We ran r²SCAN0 on zircon-type yttrium phosphate and found that its volume of the conventional unit cell (24 atoms) is 283.2 Å³.
We ran DFT-HSE06 on PbMnF6 (space group R-3) and found that its cell volume (hexagonal axes) is 415.0 Å³ and its number of formula units Z is 3.
When trigonal dichromium nitride (space group P3̄1m) is calculated with DFT-PBEsol, the cell volume V is 84.06 Å³ and the number of atoms in the cell is 9.
When tetragonal BaSr₃Al₂Nb₂O₁₂ (space group I4mm) is calculated with DFT-PBEsol, the unit cell volume is 485.1 Å³ and the number of atoms in the cell is 40.
When monoclinic C₃N₃Br₃ (space group C2/c) is calculated with r²SCAN+rVV10, the unit cell volume (36 atoms) is 666.0 Å³ and the volume per atom is 18.50 Å³.
We ran DFT-r2SCAN on orthorhombic Li₂Th₂Si₃ (space group Cmcm) and found that its unit cell volume (28 atoms) is 553.3 Å³.
We ran r²SCAN+D4 on cubic Li₆PO₅F (space group F4̄3m) and found that its cell volume (52 atoms) is 526.5 Å³.
When As2SeS2 (space group Cm) is calculated with r²SCAN+rVV10, the unit cell volume is 268.0 Å³, the number of atoms in the cell is 10 and the volume per atom is 26.80 Å³.
We ran r²SCAN+U on Ba2CrNpO6 (space group Fm-3m) and found that its cell volume is 571.2 Å³, its number of formula units Z is 4 and its volume per atom is 14.28 Å³.
When rhombohedral zinc indium sulfide (space group R3m) is calculated with rVV10, the unit cell volume (hexagonal axes, 21 atoms) is 499.6 Å³.
We ran DFT (LDA) on orthorhombic WIr₂ (space group Cmcm) and found that its unit-cell volume (12 atoms) is 172.0 Å³.
We ran optB86b-vdW on monoclinic W₃TeSe₅ (space group Cm) and found that its cell volume V (Z = 2) is 388.4 Å³.
We ran vdW-DF-cx+U on SrTiO3 (space group R3m) (remark: doubtful) and found that its volume of the unit cell (hexagonal axes, Z = 3) is 182.1 Å³.
We ran DFT-PBEsol on double perovskite tricalcium tungstate and found that its volume of the conventional unit cell (20 atoms) is 255.1 Å³.
When cubic LaMg₂In (space group Fm3̄m) is calculated with DFT-r2SCAN, the unit cell volume is 401.8 Å³ and the number of formula units Z is 4.
When L11 PtCu (space group R-3m) is calculated with DFT-r2SCAN, the unit cell volume (hexagonal axes, 6 atoms) is 81.93 Å³.
We ran DFT (LDA) on trigonal TlInRuH₆ (space group P312) and found that its unit cell volume is 106.4 Å³, its number of atoms in the cell is 9 and its volume per atom is 11.83 Å³.
We ran DFT-r2SCAN on WC-type NbN (space group P-6m2) and found that its volume of the unit cell (2 atoms) is 21.72 Å³.
We ran rev-vdW-DF2 on rhombohedral VSeS (space group R3̄m) and found that its unit cell volume (hexagonal axes) is 660.0 Å³, its number of formula units Z is 12 and its volume per atom is 18.33 Å³.
We ran PBE0 on ScCo2 (space group Fd-3m) and found that its unit cell volume (Z = 8) is 358.8 Å³.
We ran DFT-PBEsol on monoclinic niobium diarsenide (space group C2/m) and found that its volume of the unit cell is 212.4 Å³ and its number of formula units Z is 4.
We ran r²SCAN+D3(BJ) on monoclinic SnHf₂SSe₅ (space group Cm) and found that its unit cell volume is 454.9 Å³, its number of atoms in the cell is 18 and its volume per atom is 25.27 Å³.
When Bi2S2Se (space group Immm) is calculated with DFT-r2SCAN, the unit-cell volume (10 atoms) is 301.1 Å³.
We ran DFT-r2SCAN on monoclinic La₂Ir₂Ge₂C (space group C2/m) and found that its unit cell volume is 276.8 Å³ and its number of atoms in the cell is 14.
We ran PET-OMAD-S (machine-learned potential) on rhombohedral GaScN₂ (space group R3m) and found that its cell volume V (hexagonal axes) is 153.7 Å³ and its number of formula units Z is 3.
When YCo3B2 (space group P6/mmm) is calculated with MACE-MPA-0 (machine-learned potential), the unit-cell volume is 65.03 Å³ and the number of formula units Z is 1.
When KNaTe (space group Pnma) is calculated with WC, the unit cell volume (Z = 4) is 399.0 Å³.
When orthorhombic Mo₉P (space group Amm2) is calculated with DFT-PBE, the volume of the conventional unit cell is 311.6 Å³ and the number of formula units Z is 2.
When trigonal Pb₂ZnS₂Se (space group P3m1) is calculated with DFT-PBE, the unit cell volume is 152.0 Å³, the number of formula units Z is 1 and the volume per atom is 25.33 Å³.
We ran r²SCAN+rVV10 on CsAg6Cl12 (space group R-3) and found that its conventional cell volume (hexagonal axes, Z = 3) is 1389 Å³.
When tetragonal W₂SnP (space group P4mm) is calculated with SOGGA11, the volume of the conventional unit cell is 68.39 Å³ and the number of formula units Z is 1.
When tetragonal CaPdSn (space group P4/nmm) is calculated with SevenNet-l3i5 (machine-learned potential), the volume of the unit cell is 150.0 Å³ and the number of atoms in the cell is 6.